| Crystal | Symmetry | Functional | C$_{p}$ at 300 K (PBEsol) [J/(mol K)] |
|---|---|---|---|
| PdOsP$_{6}$ | C2/m, #12 | PBEsol, quasi-harmonic to first order, at constant pressure, with the electrons' part, if any | 168.0 |